DFT results

PBE0@PBE gives hexagonal RbO (space group P6_3/mmc) a calculated energy band gap of 4.8 eV.
DFT-r2SCAN gives MgAl2Se4 spinel an effective mass of electrons of 0.36 m_e.
DFT-r2SCAN predicts that tetragonal LiSc3Al2 (space group P4/nmm) has a largest site-resolved magnetic moment of 0.12 Bohr magnetons, a saturation magnetic polarisation Js of 0.02 T, an abs(P(EF)) of 21 % and a min(E_non-FM) − EFM of 2 meV per magnetic atom.
revPBE predicts that cubic GaY3N4 (space group P-43m) has a lowest zone-center optical phonon frequency (negative if imaginary) of 143.8 cm⁻¹.
PET-MAD-S 1.6 (machine-learned potential) predicts that rhombohedral ScInN2 (space group R-3m) (+5.4% [0001]/[1-100] shear strain) has an E(ε) − E(0) of 9.769 meV per atom and a tangential stress of 4.924 GPa.
AM05 predicts that cubic Cu3AgBr4 (space group P-43m) has a formation energy from the elements of -0.2 eV/atom.
r2SCAN+U gives monoclinic Co10AsO16 (space group P2/m) a formation energy from the elements of -1.2 eV/atom.
r2SCAN+rVV10 gives hexagonal BaTeCl6 (space group P6_3/m) a formation energy from the elements of -1.6 eV/atom.